Calculations on Bi2TeS2 in R-3m, rhombohedral (temperature: 300, mass of: Te, mass: 79.0) with Boltzmann equation in r²SCAN+rVV10, with Te's mass set to 79 yield a directionally averaged κL at 300 K from the r2SCAN phonon BTE with one element's mass altered of 1.83 W m-1 K-1, a lattice thermal conductivity along the most conductive direction at 300 K (BTE, r2SCAN, atomic mass of one element changed) of 2.36 W m-1 K-1, a r2SCAN BTE phonon thermal conductivity κph in the direction of poorest heat conduction at 300 K, with one element assigned a different mass of 0.77 W m-1 K-1, a ratio of maximum to minimum directional lattice thermal conductivity at 300 K from the Boltzmann transport equation with r2SCAN and an altered atomic mass for one element of 3.08, an isotopically pure average lattice thermal conductivity at 300 K (r2SCAN, BTE, one element's mass changed) of 1.83 W m-1 K-1 and a mean fractional linewidth ⟨Γ/ω⟩ at T = 300 K from the phonon BTE (r2SCAN, one element assigned a different mass) of 5.19 %. Calculations on CdGaAsS in R3m, rhombohedral (temperature: 300, mass of: Cd, mass: 200.6) with Boltzmann equation in r²SCAN, with Cd's mass set to 200.6 yield a directionally averaged κL at 300 K from the r2SCAN phonon BTE with one element's mass altered of 12.26 W m-1 K-1, a lattice thermal conductivity along the most conductive direction at 300 K (BTE, r2SCAN, atomic mass of one element changed) of 13.53 W m-1 K-1, a r2SCAN BTE phonon thermal conductivity κph in the direction of poorest heat conduction at 300 K, with one element assigned a different mass of 9.73 W m-1 K-1, a ratio of maximum to minimum directional lattice thermal conductivity at 300 K from the Boltzmann transport equation with r2SCAN and an altered atomic mass for one element of 1.39, an isotopically pure average lattice thermal conductivity at 300 K (r2SCAN, BTE, one element's mass changed) of 12.77 W m-1 K-1 and a mean fractional linewidth ⟨Γ/ω⟩ at T = 300 K from the phonon BTE (r2SCAN, one element assigned a different mass) of 0.80 %. Calculations on pyrochlore Y2Mn2O7 (temperature: 300, grain: 20, mass of: Y, mass: 20.0) with Boltzmann equation in r²SCAN, with Y's mass set to 20 (remark: without scattering by spins) yield a directionally averaged κL at 300 K from the r2SCAN phonon BTE with one element's mass altered of 8.49 W m-1 K-1, a lattice thermal conductivity along the most conductive direction at 300 K (BTE, r2SCAN, atomic mass of one element changed) of 8.49 W m-1 K-1, a r2SCAN BTE phonon thermal conductivity κph in the direction of poorest heat conduction at 300 K, with one element assigned a different mass of 8.49 W m-1 K-1, a ratio of maximum to minimum directional lattice thermal conductivity at 300 K from the Boltzmann transport equation with r2SCAN and an altered atomic mass for one element of 1.00, an isotopically pure average lattice thermal conductivity at 300 K (r2SCAN, BTE, one element's mass changed) of 8.50 W m-1 K-1 and a lattice thermal conductivity along the a axis at 300 K from the Boltzmann transport equation in r2SCAN with the atomic mass of one element changed of 8.49 W m-1 K-1. With Boltzmann equation in r²SCAN+rVV10, with Si's mass set to 72.6, we obtain for Er2SiBr2 in P-3m1, trigonal (temperature: 300, mass of: Si, mass: 72.6) (remark: without scattering by electrons) a directionally averaged κL at 300 K from the r2SCAN phonon BTE with one element's mass altered of 5.71 W m-1 K-1, a lattice thermal conductivity along the most conductive direction at 300 K (BTE, r2SCAN, atomic mass of one element changed) of 8.15 W m-1 K-1, a r2SCAN BTE phonon thermal conductivity κph in the direction of poorest heat conduction at 300 K, with one element assigned a different mass of 0.82 W m-1 K-1, a ratio of maximum to minimum directional lattice thermal conductivity at 300 K from the Boltzmann transport equation with r2SCAN and an altered atomic mass for one element of 9.92, an isotopically pure average lattice thermal conductivity at 300 K (r2SCAN, BTE, one element's mass changed) of 5.80 W m-1 K-1 and a lattice thermal conductivity along the a axis at 300 K from the Boltzmann transport equation in r2SCAN with the atomic mass of one element changed of 8.15 W m-1 K-1. With Boltzmann equation in r²SCAN, with Na's mass set to 39.1, we obtain for Na2ZrS3 in C2/m, monoclinic (temperature: 300, mass of: Na, mass: 39.1) a directionally averaged κL at 300 K from the r2SCAN phonon BTE with one element's mass altered of 2.08 W m-1 K-1, a lattice thermal conductivity along the most conductive direction at 300 K (BTE, r2SCAN, atomic mass of one element changed) of 2.53 W m-1 K-1, a r2SCAN BTE phonon thermal conductivity κph in the direction of poorest heat conduction at 300 K, with one element assigned a different mass of 1.57 W m-1 K-1, a ratio of maximum to minimum directional lattice thermal conductivity at 300 K from the Boltzmann transport equation with r2SCAN and an altered atomic mass for one element of 1.61, an isotopically pure average lattice thermal conductivity at 300 K (r2SCAN, BTE, one element's mass changed) of 2.08 W m-1 K-1 and a mean fractional linewidth ⟨Γ/ω⟩ at T = 300 K from the phonon BTE (r2SCAN, one element assigned a different mass) of 3.30 %. Calculations on MgZnO2 in P3m1, trigonal (temperature: 300, grain: 20, mass of: Mg, mass: 65.4) with Boltzmann equation in r²SCAN, with Mg's mass set to 65.4 yield a directionally averaged κL at 300 K from the r2SCAN phonon BTE with one element's mass altered of 48.57 W m-1 K-1, a lattice thermal conductivity along the most conductive direction at 300 K (BTE, r2SCAN, atomic mass of one element changed) of 49.96 W m-1 K-1, a r2SCAN BTE phonon thermal conductivity κph in the direction of poorest heat conduction at 300 K, with one element assigned a different mass of 45.78 W m-1 K-1, a ratio of maximum to minimum directional lattice thermal conductivity at 300 K from the Boltzmann transport equation with r2SCAN and an altered atomic mass for one element of 1.09, an isotopically pure average lattice thermal conductivity at 300 K (r2SCAN, BTE, one element's mass changed) of 55.04 W m-1 K-1 and a mean fractional linewidth ⟨Γ/ω⟩ at T = 300 K from the phonon BTE (r2SCAN, one element assigned a different mass) of 0.74 %.